First-principles data

Ta2Li [P21/m, monoclinic] by DFT (PBEsol) => lowest zone-centre optic mode frequency (negative when imaginary) 43.62 1/cm
PdAl2F6 [Fm-3m, cubic] by DFT-LDA => lowest zone-centre optic mode frequency (negative when imaginary) -173.6 1/cm
PbSnSSe [R3m, rhombohedral] by N12 => lowest zone-centre optic mode frequency (negative when imaginary) -27.06 1/cm
InBiSnS [R3m, rhombohedral] by PET-OMat-S (machine-learned potential) => lowest zone-centre optic mode frequency (negative when imaginary) 37.87 1/cm
InAl2BSb4 [Amm2, orthorhombic] by DFT (PBEsol) => lowest zone-centre optic mode frequency (negative when imaginary) 21.70 1/cm
BaHgPH [P4/nmm, tetragonal] by PET-MAD-S 1.6 (machine-learned potential) => lowest zone-centre optic mode frequency (negative when imaginary) 39.09 1/cm
In2Ga3Al2As7 [R3m, rhombohedral] by DFT (PBEsol) => lowest zone-centre optic mode frequency (negative when imaginary) 29.78 1/cm, κl,avg (300 K) 13.23 W/m-K, κ_lat ⊥ c at 300 K 15.61 W/m-K, c-axis phonon thermal conductivity κph at T = 300 K 8.455 W/m-K, Tr(κL)/3 at 300 K with zero isotopic mass variance 13.32 W/m-K
SrGe2Te3 [P-3m1] by rVV10+SOC => lowest zone-centre optic mode frequency (negative when imaginary) -52.45 1/cm
Ga4Al [C2/m, monoclinic] by HSE06 hybrid DFT => lowest zone-centre optic mode frequency (negative when imaginary) 75.68 1/cm
beta-HfNBr by DFT-LDA => lowest zone-centre optic mode frequency (negative when imaginary) 83.63 1/cm
Tl2H2I3Br [Fmm2, orthorhombic], (001) in-plane biaxial strain of +0.5% by HISS => lowest zone-centre optic mode frequency (negative when imaginary) -53.12 1/cm
NbTaAl10 [P312, trigonal] by PET-OMat-S (machine-learned potential) => lowest zone-centre optic mode frequency (negative when imaginary) 127.2 1/cm